Computed values

We ran r2SCAN+rVV10 on cubic gallium arsenide (110) grown on tetragonal magnesium silicon arsenide (110), fit 2 (remark: this method missed its lab check) and found that its valence band offset ΔEv (positive if lower in MgSiAs2) is 0.52 eV and its conduction band offset ΔEc (positive if lower in MgSiAs2) is 0.00 eV.

When F-43m CdSe(110) on Pnnm CaCl2(010) is calculated with r2SCAN+rVV10 with HSE06 band edges, the valence band offset ΔEv (positive if lower in CaCl2) is 2.54 eV and the conduction band offset ΔEc (positive if lower in CaCl2) is -3.11 eV.

We ran r2SCAN+rVV10 with HSE06 band edges on P-1 In4Sn3O12(001) on Cc Cu2SiS3(010) and found that its valence band offset ΔEv (positive if lower in Cu2SiS3) is -2.42 eV and its conduction band offset ΔEc (positive if lower in Cu2SiS3) is -2.14 eV.